Simulation summary

According to r2SCAN+rVV10, TaRuP [F-43m] has a unit cell volume (12 atoms) of 196.7 Å³ and a volume per atom of 16.39 Å³.